| compound | space group | theory | result |
|---|---|---|---|
| YRh6As4 | P-6m2 | DFT (r2SCAN) | unit-cell volume (11 atoms) 170.9 Å³ |
| Pt2Mo-type Ni2V | Immm, orthorhombic | HSE12s | cell volume V (6 atoms) 65.34 Å³; volume per atom 10.89 Å³ |
| EuFeTeO6 | P-31c | r2SCAN+U | unit cell volume 232.6 Å³; number of formula units Z 2 |
| WMoBa2O8 | I-4, tetragonal | PET-MAD-S 1.6 (machine-learned potential) | unit cell volume 402.9 Å³; number of formula units Z 2 |